Calculated properties

Within SOGGA, Fe8Pt [I4/mmm] (spins ferromagnetic) is found to have a near-Fermi-level density of states (DOS, window half-width ≈ 0.2 eV) of 0.675 states/eV per atom, a spin polarization ratio near the Fermi energy of -15.43 % and a largest on-site spin moment of 2.633 Bohr magnetons.
Within DFT (PBEsol), Au2Zn4GeSi [P-6m2] (remark: doubtful) is found to have a near-Fermi-level density of states (DOS, window half-width ≈ 0.2 eV) of 0.421 states/eV per atom.
tetragonal CaV<sub>2</sub>Ga<sub>4</sub> [No. 139] was studied in DFT-LDA, where its near-Fermi-level density of states (DOS, window half-width ≈ 0.2 eV) equals 0.713 states/eV per atom.
tetragonal VPt [No. 123] (+2% uniaxial strain along [001]) was studied in r2SCAN meta-GGA, where its near-Fermi-level density of states (DOS, window half-width ≈ 0.2 eV) equals 0.636 states/eV per atom, its average electron speed at the Fermi level equals 4.927 10⁵ m/s, its strain energy equals 6.553 meV/atom and its uniaxial stress (+ tensile, − compressive) equals 7.427 GPa.
hexagonal Y<sub>6</sub>FeSn<sub>2</sub> [No. 189] was studied in vdW-DF2, where its near-Fermi-level density of states (DOS, window half-width ≈ 0.2 eV) equals 0.844 states/eV per atom, its spin polarization ratio near the Fermi energy equals -3.93 % and its largest on-site spin moment equals 1.593 Bohr magnetons.
Within DFT (PBEsol), orthorhombic ordered Hf<sub>0.5</sub>Zr<sub>0.5</sub>Zn<sub>2</sub> [No. 71] is found to have a near-Fermi-level density of states (DOS, window half-width ≈ 0.2 eV) of 0.700 states/eV per atom.
tetragonal Sc<sub>2</sub>FePd [No. 123] was studied in r²SCAN+SOC, where its near-Fermi-level density of states (DOS, window half-width ≈ 0.2 eV) equals 0.236 states/eV per atom.
Within AM05, MnRhCoGe [F-43m] (+1% uniaxial strain along [111]) is found to have a near-Fermi-level density of states (DOS, window half-width ≈ 0.2 eV) of 0.307 states/eV per atom, an average electron speed at the Fermi level of 5.406 10⁵ m/s, a spin polarization ratio near the Fermi energy of 73.07 % and a largest on-site spin moment of 3.255 Bohr magnetons.
Within LDA (VWN), tetragonal NbNiNO [No. 129] is found to have a near-Fermi-level density of states (DOS, window half-width ≈ 0.2 eV) of 0.503 states/eV per atom.
Within WC, orthorhombic iridium monoboride [No. 62] is found to have a near-Fermi-level density of states (DOS, window half-width ≈ 0.2 eV) of 0.116 states/eV per atom.
Within DFT-LDA, trigonal Hf<sub>2</sub>NbSe<sub>3</sub>Te<sub>3</sub> [No. 156] (+1% biaxial strain in the (0001) plane) is found to have a near-Fermi-level density of states (DOS, window half-width ≈ 0.2 eV) of 0.463 states/eV per atom.
PdCo2Sn4 [C2/m] (+1.6% biaxial strain in the (100) plane, other dimensions held) was studied in DFT (PBEsol), where its near-Fermi-level density of states (DOS, window half-width ≈ 0.2 eV) equals 0.683 states/eV per atom, its strain energy equals 7.922 meV/atom and its average of the two in-plane principal stresses (tension taken as positive) equals 4.114 GPa.
Within HSE06 hybrid DFT, orthorhombic platinum digermanide [No. 58] (on the lattice of PtSi2) is found to have a near-Fermi-level density of states (DOS, window half-width ≈ 0.2 eV) of 0.272 states/eV per atom.
VSnTaS6 [P3m1] was studied in PBEsol+SOC, where its near-Fermi-level density of states (DOS, window half-width ≈ 0.2 eV) equals 0.377 states/eV per atom, its largest on-site spin moment equals 1.125 Bohr magnetons and its maximum absolute local orbital moment equals 0.014 Bohr magnetons.
orthorhombic Mo<sub>3</sub>Pt<sub>3</sub>Co<sub>2</sub> [No. 25] was studied in BLYP, where its near-Fermi-level density of states (DOS, window half-width ≈ 0.2 eV) equals 0.997 states/eV per atom, its spin polarization ratio near the Fermi energy equals -20.09 % and its largest on-site spin moment equals 1.353 Bohr magnetons.
Within HSE06 hybrid DFT, tetragonal Zn<sub>4</sub>Cu<sub>3</sub> [No. 139] (-1.5% uniaxial strain along [110]) is found to have a near-Fermi-level density of states (DOS, window half-width ≈ 0.2 eV) of 0.195 states/eV per atom.